Calculated properties

compound, space group, method, result
I₂PdSe, #2, r2SCAN+rVV10, nearest neighbours (Pd–Se) 2.43 Å; nearest neighbours (Se–I) 2.59 Å; nearest neighbours (Pd–I) 2.69 Å
film of cubic GaSb(110) on orthorhombic GeSe(001), -, r2SCAN+rVV10 with HSE06 band edges, valence offset (film less substrate) 0.16 eV; conduction offset (film less substrate) -0.56 eV